Simulation summary

Sr2MgH6 [P-3m1] | DFT (r2SCAN) | R at 589 nm: 13.36 % | n(589 nm): 2.152 | extinction coefficient κ (λ = 589 nm): 0.000 | n(193 nm): 1.945 | extinction coefficient κ (λ = 193 nm): 1.639
MnFeAl2 [I4/mmm] | DFT (r2SCAN) | ħω_p: 3.12 eV | RMS Fermi velocity: 3.24 ×10⁵ m/s | ρλ: 17.4 ×10⁻¹⁶ Ω m² | smallest intraband plasma frequency: 3.07 eV | largest principal plasma frequency: 3.23 eV | best-axis ρλ: 17.4 ×10⁻¹⁶ Ω m²
Zr8Sb [I4/mmm] | DFT (r2SCAN) | interband contribution to ε_2 at 3 eV: 17 | interband contribution to ε_2 at 5 eV: 7.5
Ca6Si2ON [Fm-3m] | DFT (r2SCAN) | elastic modulus c11: 113 GPa | elastic modulus c12: 40.0 GPa | elastic modulus c44: 51.3 GPa